[Tersoff (force field)] GeSi3 (#160): cell volume V (hexagonal axes, 12 atoms) = 247.7 Å³
[PET-OMat-S (machine-learned potential)] In3Al2N3P2 (#8): cell volume V = 342.5 Å³, number of atoms in the cell = 20
[r2SCAN0] half-Heusler TiNiSn: cell volume V = 201.1 Å³, number of atoms in the cell = 12, volume per atom = 16.76 Å³
[PET-OMat-S (machine-learned potential)] InScN2 (P-3m1): cell volume V = 115.3 Å³, number of atoms in the cell = 8
[hybrid DFT (HSE06)] IrRhPt4Al8 (#10): cell volume V (14 atoms) = 210.6 Å³
[DFT-PBEsol] Fe5CoZn2 (Pbam): cell volume V = 183.8 Å³, number of atoms in the cell = 16
[DFT-PBEsol] ScMo5 (P4/mmm): cell volume V (Z = 1) = 96.16 Å³
[DFT-PBEsol] Mg3ZnHg2S4Se2 (#1): cell volume V (Z = 1) = 287.2 Å³
[DFT (r2SCAN)] Fe3CoB3 (#63): cell volume V = 241.9 Å³, number of formula units Z = 4, volume per atom = 8.640 Å³
[DFT (r2SCAN)] Li4Si2Se3S3 (#1): cell volume V = 256.1 Å³, number of formula units Z = 1, volume per atom = 21.34 Å³
[HSE06+D3] MgIn2Te4 (#166): cell volume V (hexagonal axes) = 678.3 Å³, number of atoms in the cell = 21
[r2SCAN+rVV10] KNaSr3Ir8Si8 (#65): cell volume V (84 atoms) = 1564 Å³, volume per atom = 18.62 Å³
[rev-vdW-DF2] SnGeSTe (R3m): cell volume V (hexagonal axes) = 315.8 Å³, number of formula units Z = 3, volume per atom = 26.32 Å³
[r2SCAN+rVV10] C11H18N2Sn (P-1): cell volume V (64 atoms) = 562.6 Å³, volume per atom = 8.790 Å³
[PET-OMAD-S (machine-learned potential)] AuCu2 (#139): cell volume V = 79.50 Å³, number of atoms in the cell = 6, volume per atom = 13.25 Å³
[PW91] BiAs (#160): cell volume V (hexagonal axes) = 173.3 Å³, number of formula units Z = 3
[DFT-PBEsol] Sc3FeAg2 (Cmmm): cell volume V (Z = 4) = 423.9 Å³
[DFT (LDA)] TaTiMo2P4 (Pmm2): cell volume V = 115.3 Å³, number of formula units Z = 1
[PET-OMAD-S (machine-learned potential)] SnGe (F-43m): cell volume V = 228.1 Å³, number of formula units Z = 4
[DFT-PBEsol] LaCd5 (#191): cell volume V = 140.2 Å³, number of formula units Z = 1, volume per atom = 23.37 Å³
[BEEF-vdW] α-SrTa2O6: cell volume V = 490.3 Å³, number of atoms in the cell = 36
[DFT (r2SCAN)] Rh2SnSi (#59): cell volume V = 131.8 Å³, number of atoms in the cell = 8
[MACE-MPA-0 (machine-learned potential)] ZrSnSi2SO7 (#8): cell volume V = 315.2 Å³, number of atoms in the cell = 24
[PET-OMAD-S (machine-learned potential)] Li2VO2F (#12): cell volume V (Z = 4) = 197.5 Å³